First-principles data

- LaMn2P2 [I4/mmm]: DFT (r2SCAN) cell volume per atom 18.5 Å3/atom
- monoclinic AgCuGa2Te2S2 [No. 5]: r²SCAN+rVV10 cell volume per atom 23.8 Å3/atom